Computed values

We ran MACE-MPA-0+D3(BJ) (machine-learned potential) on InScZnO4 (R3m) and found that its volume of the unit cell (hexagonal axes, 21 atoms) is 269.4 Å³.